First-principles data

ZrSi₅C₆ (space group R3) by GGA-PBEsol => volume of the conventional unit cell (hexagonal axes) 400.3 Å³, number of formula units Z 3, volume per atom 11.12 Å³
Al₂AsP (space group P4̄m2) by PET-OMAD-S (machine-learned potential) => volume of the conventional unit cell 86.51 Å³, number of formula units Z 1, volume per atom 21.63 Å³
MnHfN₂ (space group I4₁/amd) by r²SCAN => volume of the conventional unit cell 180.2 Å³, number of formula units Z 4, volume per atom 11.26 Å³
ordered Ga₀.₂Al₀.₈P (space group I4̄m2) by MACE-MPA-0 (machine-learned potential) => volume of the conventional unit cell (20 atoms) 414.7 Å³
TaTi₃Si₄ (space group Pmmm) by GGA-PBEsol => volume of the conventional unit cell 115.8 Å³, number of formula units Z 1
Sr₂AlTaO₆ (strontium aluminum tantalate) (space group R3̄) by MACE-MPA-0+D3(BJ) (machine-learned potential) => volume of the conventional unit cell (hexagonal axes) 357.0 Å³, number of atoms in the cell 30, volume per atom 11.90 Å³
Au₃Hg (space group R3̄m) by r²SCAN+rVV10 => volume of the conventional unit cell (hexagonal axes, 12 atoms) 218.3 Å³
InOCl (indium oxychloride) (space group Pmmn) by rev-vdW-DF2 => volume of the conventional unit cell 119.0 Å³, number of atoms in the cell 6
RhPdAs (space group P-62m) by GGA-PBE => volume of the conventional unit cell (Z = 3) 136.6 Å³
BaTiPb₂O₆ (space group P4mm) by BLYP => volume of the conventional unit cell (10 atoms) 164.5 Å³
ordered AlP₀.₂₅As₀.₅Sb₀.₂₅ (space group I4̄) by r²SCAN+rVV10 => volume of the conventional unit cell 377.3 Å³, number of atoms in the cell 16
C₁₄H₁₄N₄S₆ (space group P1̄) by r²SCAN+D3(BJ)-ATM => volume of the conventional unit cell 437.4 Å³, number of atoms in the cell 38, volume per atom 11.51 Å³
Ba₃Si₆O₇(CN₂)₂N₄ (space group P1) by PBE0 => volume of the conventional unit cell (Z = 3) 1155 Å³
Ta2SiB2 (space group P4/mbm) by GGA-PBE => volume of the conventional unit cell 115.3 Å³, number of formula units Z 2, volume per atom 11.53 Å³
PtCoB₂ (space group Pmn2₁) by SevenNet-l3i5 (machine-learned potential) => volume of the conventional unit cell (Z = 2) 77.12 Å³
BaSrCuAsO (space group P1̄) by GGA-PBEsol => volume of the conventional unit cell 444.7 Å³, number of atoms in the cell 20